Compound, Symmetry, lab value, Method, Result
monoclinic SiAsSe, C2/m, -, r2SCAN+rVV10, G-modulus 17 GPa; modulus of elasticity in tension 41 GPa
tetragonal VAu₈, I4/mmm, -, r2SCAN, G-modulus 18.2 GPa; modulus of elasticity in tension 52.5 GPa; Poisson's coefficient ν 0.44; theoretical density 17.3 g/cm3; bulk modulus under hydrostatic loading 146 GPa; universal anisotropy index (5G_V/GR + KV/KR − 6) 1.6
monoclinic La₂MgRu₂, C2/c, -, r2SCAN, G-modulus 25.9 GPa; modulus of elasticity in tension 68.3 GPa; Poisson's coefficient ν 0.32; theoretical density 7.18 g/cm3; bulk modulus under hydrostatic loading 61.3 GPa; universal anisotropy index (5G_V/GR + KV/KR − 6) 0.85
BaMo3(BO3)4, C2, -, r2SCAN+U, G-modulus 51.4 GPa; modulus of elasticity in tension 139 GPa; Poisson's coefficient ν 0.35; theoretical density 4.77 g/cm3; bulk modulus under hydrostatic loading 138 GPa; universal anisotropy index (5G_V/GR + KV/KR − 6) 2.5
cubic Sr₆ZrO₈, Fm3̄m, -, r2SCAN, G-modulus 58.6 GPa; modulus of elasticity in tension 145 GPa; Poisson's coefficient ν 0.24; theoretical density 4.74 g/cm3; bulk modulus under hydrostatic loading 93.0 GPa; universal anisotropy index (5G_V/GR + KV/KR − 6) 0.01
monoclinic Ta₂O₃(TeO₃)₂, P2₁/c, -, r2SCAN, G-modulus 36.2 GPa; modulus of elasticity in tension 88.5 GPa; Poisson's coefficient ν 0.22; theoretical density 6.51 g/cm3; bulk modulus under hydrostatic loading 52.1 GPa; universal anisotropy index (5G_V/GR + KV/KR − 6) 0.37
monoclinic HgWO₄, C2/c, -, r2SCAN, G-modulus 36 GPa; modulus of elasticity in tension 94 GPa
orthorhombic Nb₂Ru₃Ir₃, Pmmm, -, r2SCAN, G-modulus 166 GPa; modulus of elasticity in tension 423 GPa; Poisson's coefficient ν 0.28; theoretical density 15.1 g/cm3; bulk modulus under hydrostatic loading 314 GPa; universal anisotropy index (5G_V/GR + KV/KR − 6) 0.94
orthorhombic Sc₂IrPdGa₄, Amm2, -, r2SCAN, G-modulus 48.5 GPa; modulus of elasticity in tension 129 GPa; Poisson's coefficient ν 0.33; theoretical density 8.29 g/cm3; bulk modulus under hydrostatic loading 124 GPa; universal anisotropy index (5G_V/GR + KV/KR − 6) 1.1
trigonal InGeO₃, P3̄1m, -, r2SCAN, G-modulus 47.7 GPa; modulus of elasticity in tension 126 GPa; Poisson's coefficient ν 0.32; theoretical density 5.36 g/cm3; bulk modulus under hydrostatic loading 113 GPa; universal anisotropy index (5G_V/GR + KV/KR − 6) 0.77
tetragonal TiRu₄Ga₅, P4/nmm, -, r2SCAN, G-modulus 97 GPa; modulus of elasticity in tension 251 GPa
rhombohedral BaZr₄Te₈, R3̄m, -, r2SCAN+rVV10, G-modulus 18 GPa; modulus of elasticity in tension 45 GPa
SmPt3B, P4mm, -, r2SCAN, G-modulus 65.8 GPa; modulus of elasticity in tension 177 GPa; Poisson's coefficient ν 0.35; theoretical density 15.4 g/cm3; bulk modulus under hydrostatic loading 191 GPa; universal anisotropy index (5G_V/GR + KV/KR − 6) 0.51
trigonal BaCu₂SiSe₄, P3₂21, "BaCu2SiSe4 (trigonal): density 5.281 g/cm³ (single crystal, calculated from X-ray cell)", r2SCAN, G-modulus 28.8 GPa; modulus of elasticity in tension 73.2 GPa; Poisson's coefficient ν 0.27; theoretical density 5.21 g/cm3; bulk modulus under hydrostatic loading 53.5 GPa; universal anisotropy index (5G_V/GR + KV/KR − 6) 0.00
monoclinic LaY₂ScBi₄, P2/m, -, r2SCAN+rVV10, G-modulus 34.2 GPa; modulus of elasticity in tension 85.9 GPa; Poisson's coefficient ν 0.26; theoretical density 7.90 g/cm3; bulk modulus under hydrostatic loading 58.8 GPa; universal anisotropy index (5G_V/GR + KV/KR − 6) 1.3
monoclinic CaMg₂Cu₂, C2/m, -, r2SCAN, G-modulus 22 GPa; modulus of elasticity in tension 57 GPa
Mo2Pd8Cu, C2/m, -, r2SCAN, G-modulus 75.0 GPa; modulus of elasticity in tension 200 GPa; Poisson's coefficient ν 0.33; theoretical density 11.4 g/cm3; bulk modulus under hydrostatic loading 199 GPa; universal anisotropy index (5G_V/GR + KV/KR − 6) 0.95
orthorhombic Mg₃CuGa₃, Imm2, -, r2SCAN, G-modulus 32 GPa; modulus of elasticity in tension 82 GPa
tetragonal SrRh₂GeAs, I4mm, -, r2SCAN, G-modulus 44.8 GPa; modulus of elasticity in tension 112 GPa; Poisson's coefficient ν 0.26; theoretical density 7.64 g/cm3; bulk modulus under hydrostatic loading 67.6 GPa; universal anisotropy index (5G_V/GR + KV/KR − 6) 1.9
trigonal BaAu₂Zn₂In, P3̄m1, -, r2SCAN, G-modulus 24.8 GPa; modulus of elasticity in tension 66.1 GPa; Poisson's coefficient ν 0.33; theoretical density 9.33 g/cm3; bulk modulus under hydrostatic loading 63.9 GPa; universal anisotropy index (5G_V/GR + KV/KR − 6) 0.43
rhombohedral La₂AsS, R3̄m, -, r2SCAN+rVV10, G-modulus 45.1 GPa; modulus of elasticity in tension 114 GPa; Poisson's coefficient ν 0.26; theoretical density 5.84 g/cm3; bulk modulus under hydrostatic loading 78.5 GPa; universal anisotropy index (5G_V/GR + KV/KR − 6) 1.3
orthorhombic Ac₂S₃, Pnma, -, r2SCAN, G-modulus 32 GPa; modulus of elasticity in tension 82 GPa
Ni5Ge, Cmmm, -, r2SCAN, G-modulus 88 GPa; modulus of elasticity in tension 233 GPa
orthorhombic Hf₂B₃, Cmcm, -, r2SCAN, G-modulus 214 GPa; modulus of elasticity in tension 490 GPa; Poisson's coefficient ν 0.15; theoretical density 11.7 g/cm3; bulk modulus under hydrostatic loading 231 GPa; universal anisotropy index (5G_V/GR + KV/KR − 6) 0.13